Calculated properties

Formula & Symmetry & Method & Result \\
\hline
AlIrBa & Pnma & r²SCAN & electrons per atom (filled shells, Ba 5p) 5.9; band centre from the Fermi level (filled shells, Ba 5p) -13.54 eV; electrons per atom (filled shells, Ir 5d) 8.5; band centre from the Fermi level (filled shells, Ir 5d) -2.27 eV; electrons per atom (filled shells, Al 3p) 2.1; band centre from the Fermi level (filled shells, Al 3p) -3.36 eV \\
CaCo₄Te₄O₁₂Cl₂ & C2/c & r2SCAN+U+rVV10 & electrons per atom (filled shells, Cl 3p) 5.7; band centre from the valence band top (filled shells, Cl 3p) -2.01 eV; electrons per atom (filled shells, O 2p) 5.1; band centre from the valence band top (filled shells, O 2p) -3.34 eV \\
Co₁₇Sc₂C₂ & C2/m & r²SCAN & electrons per atom (filled shells, Sc 3d) 1.9; band centre from the Fermi level (filled shells, Sc 3d) -2.57 eV; electrons per atom (filled shells, Co 3d) 7.7; band centre from the Fermi level (filled shells, Co 3d) -2.95 eV; electrons per atom (filled shells, C 2p) 3.5; band centre from the Fermi level (filled shells, C 2p) -5.04 eV \\
La6CoNiSn2 & I4/mmm & r²SCAN & electrons per atom (filled shells, La 5d) 2.2; band centre from the Fermi level (filled shells, La 5d) -1.94 eV; electrons per atom (filled shells, La 4f) 0.2; band centre from the Fermi level (filled shells, La 4f) -1.64 eV; electrons per atom (filled shells, Co 3d) 7.9; band centre from the Fermi level (filled shells, Co 3d) -2.51 eV \\
Zn₂Pt₂LaSr & P3̄m1 & r²SCAN & electrons per atom (filled shells, Zn 3d) 10; band centre from the Fermi level (filled shells, Zn 3d) -7.46 eV \\
Lu₂CaO₄ & Cmcm & r²SCAN & electrons per atom (filled shells, Lu 5d) 1.3; band centre from the valence band top (filled shells, Lu 5d) -2.63 eV; electrons per atom (filled shells, Lu 4f) 14; band centre from the valence band top (filled shells, Lu 4f) -1.84 eV; electrons per atom (filled shells, O 2p) 5.0; band centre from the valence band top (filled shells, O 2p) -2.05 eV \\
Er₄Na₅Si₄O₁₆F & I4̄ & r²SCAN & electrons per atom (filled shells, F 2p) 5.6; band centre from the valence band top (filled shells, F 2p) -3.30 eV \\
C₁₄H₁₄MnN₁₀ & P2₁/c & r2SCAN+rVV10 & electrons per atom (filled shells, Mn 3d) 5.2; band centre from the valence band top (filled shells, Mn 3d) -2.01 eV; electrons per atom (filled shells, C 2p) 2.6; band centre from the valence band top (filled shells, C 2p) -6.03 eV; electrons per atom (filled shells, N 2p) 3.2; band centre from the valence band top (filled shells, N 2p) -5.31 eV \\